DFT results

r²SCAN gives TaFePt2 in I4/mmm, no. 139 a magnetic moment of 2.60 μB/formula unit.
HSE predicts that K2Cu2SnTe4 in Fmm2 has a magnetic moment of 0.00 μB/formula unit.
r2SCAN+D4 gives rhombohedral diarsenic tritelluride a magnetic moment of 0.00 μB/formula unit.
r²SCAN gives YMoN3 in Pna21, no. 33 a magnetic moment of 0.00 μB/formula unit.
PBE+U predicts that CuFeW2O8 in C2/c, no. 15 (remark: another spin order may be lower) has a magnetic moment of 5.00 μB/formula unit.
GGA-PBEsol gives Co6ZnGaSn4 in P6/mmm, no. 191 (remark: another spin order may be lower) a magnetic moment of 3.32 μB/formula unit.
BEEF-vdW predicts that FeRu3Ga4 in P4/mmm, no. 123 (remark: another spin order may be lower) has a magnetic moment of 2.22 μB/formula unit.
r²SCAN predicts that YMoN2 in Pnma, no. 62 has a magnetic moment of 0.00 μB/formula unit.
r²SCAN gives LiScO2 in R-3m a magnetic moment of 0.00 μB/formula unit.
r2SCAN+D3(BJ) predicts that VZrS2Se2 in C2/m, no. 12 (remark: another spin order may be lower) has a magnetic moment of 1.07 μB/formula unit.
r2SCAN+rVV10 gives Cs2TaO3F in I4mm, no. 107 a magnetic moment of 0.00 μB/formula unit.
r²SCAN predicts that NaCuIn4 in Cmcm, no. 63 has a magnetic moment of 0.00 μB/formula unit.
r2SCAN+D4 gives HgSi2H6 in Pnnm, no. 58 a magnetic moment of 0.00 μB/formula unit.
r²SCAN gives Sm6TaO12 in R-3, no. 148 (remark: another spin order may be lower) a magnetic moment of 29.00 μB/formula unit.
r²SCAN gives PuB12 (plutonium dodecaboride) in Fm-3m, no. 225 (remark: other calculations of this phase find no net moment) a magnetic moment of 4.46 μB/formula unit.
r²SCAN predicts that Ni2Ru in Immm, no. 71 has a magnetic moment of 2.03 μB/formula unit.